Calculated properties

Calculations on MoHfGaO$_6$ (#102) with HSE yield a calculated band gap of 2.31 eV.

With r²SCAN, we obtain for ZrAg$_3$O$_4$ (#12) a calculated band gap of 0.53 eV.

Calculations on MnSeO$_4$·5H$_2$O (#2) with HSE yield a calculated band gap of 4.06 eV.

Calculations on Ga$_2$CuAsSe$_2$ (#119) with HSE yield a calculated band gap of 0.89 eV.

With PBEsol+DMFT, we obtain for Fe$_2$BaPAs (#107) (ε_[100] = -0.75%, uniaxial) a calculated band gap of 0.00 eV.

With HSE, we obtain for AuRb$_3$KICl$_2$ (#6) a calculated band gap of 3.78 eV.

Calculations on Mn3NiSi4 (R3) with r²SCAN yield a calculated band gap of 0.00 eV.

Calculations on U$_2$MgK$_2$Se$_6$ (#12) with HSE yield a calculated band gap of 2.04 eV.

Calculations on Be$_2$Co$_3$Fe$_3$ (#99) with revTPSS yield a calculated band gap of 0.00 eV.

With r²SCAN, we obtain for Zn$_2$Ag$_3$Mg (#123) a calculated band gap of 0.00 eV.

With HSE, we obtain for PtCa$_4$ (#10) a calculated band gap of 0.00 eV.

With r2SCAN+rVV10, we obtain for yttrium(III) selenide (Y$_2$Se$_3$) (#62) a calculated band gap of 0.70 eV.

With HSE, we obtain for Na2AgMnF8 (Cmmm) a calculated band gap of 2.88 eV.

Calculations on Gd2HfN3 (P-3m1) with HSE yield a calculated band gap of 0.00 eV.

Calculations on AlBaIO$_6$ (#149) with HSE yield a calculated band gap of 4.78 eV.

In experiments on BaSnO3 (Pm-3m), the band gap is 3.1 eV (perovskite). Calculations on cubic barium stannate with HSE yield a calculated band gap of 2.49 eV.

With r²SCAN, we obtain for Au$_2$Ag$_4$Pd (#65) a calculated band gap of 0.00 eV.

Calculations on CsAuNH$_3$ (#15) with HSE yield a calculated band gap of 1.10 eV.

With HISS, we obtain for L12 Pd3Sn (Pm-3m) (+3% biaxial strain in the (110) plane, other dimensions held) a calculated band gap of 0.00 eV.

With HSEsol, we obtain for Rb$_2$I$_4$O$_{11}$ (#173) a calculated band gap of 4.25 eV.

With PBE0, we obtain for NiSrF$_6$ (#166) (-3% equibiaxial strain in (11$\bar{2}$0)) a calculated band gap of 4.54 eV.

Calculations on Al$_3$InN$_2$As$_2$ (#156) with HSE yield a calculated band gap of 0.00 eV.

Calculations on Nd$_4$B$_4$O$_{11}$F$_2$ (#15) with r²SCAN (remark: 4f levels left out) yield a calculated band gap of 5.73 eV.

Calculations on AlIn$_5$N$_6$ (#146) with HSE yield a calculated band gap of 1.30 eV.